When Fe₁₃Ge₃ (Pm-3m, #221) is calculated with r2SCAN meta-GGA, the constant-pressure heat capacity at 300 K is 382 J/(mol K), the mass-specific heat capacity at 300 K is 0.405 J/g·K and the electronic specific heat Cel is 8 J/(mol K).
We ran r2SCAN meta-GGA on Pd₃Cu₂Au₈ (P2/m, #10) and found that its E_hull is 51 meV atom⁻¹, its E_coh is 3.70 eV per atom, its density of states at the Fermi level is 0.31 per eV per atom, its band value of the electronic specific heat coefficient is 9.5 mJ/(mol K²), its ρ is 15.73 g/cm3 and its ΔHf (incl. SOC) is -0.058 eV per atom.
When Mg₂Ag (Fd-3m, #227) is calculated with r2SCAN meta-GGA, the E_hull is 0.0 meV atom⁻¹, the E_coh is 2.26 eV per atom, the density of states at the Fermi level is 0.27 per eV per atom, the band value of the electronic specific heat coefficient is 1.95 mJ/(mol K²) and the ρ is 4.37 g/cm3.
We ran r2SCAN meta-GGA on LuCu₆O₈I (Fm-3m, #225) and found that its E_hull is 0.0 meV atom⁻¹, its E_coh is 4.46 eV per atom, its density of states at the Fermi level is 0.22 per eV per atom, its band value of the electronic specific heat coefficient is 8.2 mJ/(mol K²), its ρ is 6.91 g/cm3 and its ΔHf (incl. SOC) is -1.224 eV per atom.
When Rh4InBi12 (Im-3) is calculated with r2SCAN+rVV10, the E_hull is 15 meV atom⁻¹, the E_coh is 3.49 eV per atom, the density of states at the Fermi level is 0.34 per eV per atom, the band value of the electronic specific heat coefficient is 13.8 mJ/(mol K²), the ρ is 11.04 g/cm3 and the ΔHf (incl. SOC) is -0.114 eV per atom.
When NbAuIn (P6₃/mmc, #194) is calculated with PBEsol+DMFT, the linear specific heat coefficient γ is 11.172 mJ/(mol K²).
When BaZn₂Ga₃ (P6/mmm, #191) is calculated with r2SCAN meta-GGA, the E_hull is 124 meV atom⁻¹, the E_coh is 2.54 eV per atom, the density of states at the Fermi level is 0.36 per eV per atom, the band value of the electronic specific heat coefficient is 5.04 mJ/(mol K²) and the ρ is 6.40 g/cm3.
We ran r2SCAN meta-GGA on BaNi₅Si₃ (Cmcm, #63) and found that its E_hull is 2 meV atom⁻¹, its E_coh is 4.90 eV per atom, its density of states at the Fermi level is 0.46 per eV per atom, its band value of the electronic specific heat coefficient is 9.81 mJ/(mol K²) and its ρ is 6.52 g/cm3.
When LaNiAs₂ (P4/nmm, #129) ((001) plane strained biaxially by -1%) is calculated with PBEsol+DMFT, the linear specific heat coefficient γ is 9.556 mJ/(mol K²).
When SrYMg4 (F-43m) is calculated with r2SCAN meta-GGA, the E_hull is 31 meV atom⁻¹, the E_coh is 2.20 eV per atom, the density of states at the Fermi level is 0.64 per eV per atom, the band value of the electronic specific heat coefficient is 9.06 mJ/(mol K²) and the ρ is 2.67 g/cm3.
We ran PBEsol+DMFT on Co₂ZrSi₂ (I4/mmm, #139) and found that its linear specific heat coefficient γ is 7.695 mJ/(mol K²).
When TiMn3Pd12 (P4/mmm) is calculated with r2SCAN meta-GGA, the E_hull is 4 meV atom⁻¹, the E_coh is 4.42 eV per atom, the density of states at the Fermi level is 0.67 per eV per atom, the band value of the electronic specific heat coefficient is 25.1 mJ/(mol K²) and the ρ is 10.42 g/cm3.